At the ensemble Monte Carlo (on r²SCAN's valleys corrected by HSE06, with an input set by hand) level, Y2ScN3 (P-3m1, no. 164) (bands: hse06, direction: fastest, kelvin: 300, field: 300, length: 50, mass: 0.38) (remark: with an input chosen by hand, with imaginary phonons left out, still rising where the simulation ends) shows a peak electron drift velocity of 1.96 10⁷ cm/s.
At the ensemble Monte Carlo (on r²SCAN's valleys corrected by HSE06) level, BeGeAs2 (I-42d) (bands: hse06, direction: fastest, kelvin: 300, field: 100, length: 50) shows a peak electron drift velocity of 0.77 10⁷ cm/s, an electric field to reach 90% of the maximum electron drift velocity of 22 kV/cm, a (v_peak − v_d(2E_peak))/v_peak for electrons of 9 %, a drift velocity of electrons in an electric field of 100 kV/cm of 0.67 10⁷ cm/s, an electron ⟨E⟩ at 100 kV/cm of 0.276 eV and an average electron transit velocity for the first 50 nm traveled in a 100 kV/cm field of 1.05 10⁷ cm/s.
According to ensemble Monte Carlo (on r²SCAN's valleys corrected by HSE06), InGaP2 (P3m1) (bands: hse06, direction: fastest, kelvin: 300, field: 20, length: 50) has a peak electron drift velocity of 2.07 10⁷ cm/s, an electric field to reach 90% of the maximum electron drift velocity of 11 kV/cm, a threshold field E_th for peak electron velocity of 16 kV/cm, a (v_peak − v_d(2E_peak))/v_peak for electrons of 28 %, a drift velocity of electrons in an electric field of 20 kV/cm of 1.95 10⁷ cm/s and an electron ⟨E⟩ at 20 kV/cm of 0.244 eV.